- monoclinic ZrO2 (P21/c), Ca on Zr's site next to Ti on Zr's site: HSE06 hybrid DFT (remark: the host may rearrange around Ca_Zr–Ti_Zr(0)) metastable transition level ε(1−/0) measured from the VBM 1.63 eV, metastable transition level ε(1−/0) measured down from the CBM 3.58 eV
- TbScGe (I4/mmm): r2SCAN meta-GGA DOS at the Fermi level 0.54 per eV per atom